Calculated properties

compound; theory; remark; work function Φ of the contact [eV]
monolayer PbI2 on TaN(100); r²SCAN+rVV10; the sheet didn't stay whole; 3.096